First-principles data

## sodium antimony hexafluoride in Fm-3m, cubic
r2SCAN meta-GGA results
cell volume (Z = 4): 578.6 Å³
volume per atom: 18.08 Å³

## La2Rh4GaAl3 in P-4m2, tetragonal
AM05 results
conventional cell volume: 184.2 Å³
number of formula units Z: 1